First-principles data

Compound & Space group & Theory & Result \\
\hline
In4C3 & #166 & hybrid DFT (HSE06) & conventional cell volume (hexagonal axes, 21 atoms) 352.7 Å³ \\
ZrNb2C3 & #164 & DFT (r2SCAN) & conventional cell volume 141.8 Å³; number of formula units Z 2 \\
V31O49 & #1 & DFT (r2SCAN) & conventional cell volume (Z = 1) 825.6 Å³ \\
Ag4AlIn3Se8 & #5 & DFT (PBEsol) & conventional cell volume 847.0 Å³; number of formula units Z 2; volume per atom 26.47 Å³ \\
theta-TaN & P-6m2 & PET-MAD-S 1.6 (machine-learned potential) & conventional cell volume 21.46 Å³; number of formula units Z 1 \\
NaMgSbI6 & #149 & DFT (r2SCAN) & conventional cell volume 353.9 Å³; number of formula units Z 1; volume per atom 39.33 Å³ \\
Sc5Sb4S & #139 & r2SCAN+D3(BJ)-ATM & conventional cell volume 472.4 Å³; number of formula units Z 2 \\
KRhTe2 & #164 & r2SCAN+rVV10 & conventional cell volume (4 atoms) 111.0 Å³ \\